{"formula": "GdZnAl", "sg": "P63/mmc, No. 194", "case": "155Gd Mössbauer resonance", "xc": "r²SCAN", "Gd IS (vs. SmPd3 source) [mm/s]": 0.45, "Mössbauer quadrupole coupling of gadolinium [mm/s]": -2.77, "EFG Vzz (Gd) [×10²¹ V/m²]": -6.29, "EFG asymmetry (Gd)": 0.00}
{"formula": "GdNi3Al9", "sg": "R32, No. 155", "case": "155Gd Mössbauer resonance", "xc": "r²SCAN", "Gd IS (vs. SmPd3 source) [mm/s]": 0.49, "Mössbauer quadrupole coupling of gadolinium [mm/s]": -0.17, "EFG Vzz (Gd) [×10²¹ V/m²]": -0.38, "EFG asymmetry (Gd)": 0.00}
{"formula": "GdPtGe", "sg": "Pnma", "case": "155Gd Mössbauer spectrum", "xc": "r²SCAN", "Gd IS (vs. SmPd3 source) [mm/s]": 0.47, "Mössbauer quadrupole coupling of gadolinium [mm/s]": 0.72, "EFG Vzz (Gd) [×10²¹ V/m²]": 1.64, "EFG asymmetry (Gd)": 0.55}